{"formula": "Sc3Ni2Ga", "sg": "P4/mmm", "xc": "DFT-r2SCAN", "superconducting gap [meV]": 0.050, "London penetration depth [nm]": 48, "coherence length [nm]": 1500, "Sommerfeld coefficient with phonon enhancement [mJ/(K² mol of formula units)]": 12, "states of both spins at Fermi level [per eV per atom]": 0.60, "plasma energy [eV]": 5.0}
{"formula": "C3H10Cu2N14", "sg": "P-1", "xc": "r²SCAN+rVV10", "shear modulus [GPa]": 7.1, "Young's modulus [GPa]": 18.7, "Poisson ratio": 0.32, "density [g/cm³]": 2.12, "hydrostatic bulk modulus [GPa]": 17.6, "universal anisotropy index": 0.61}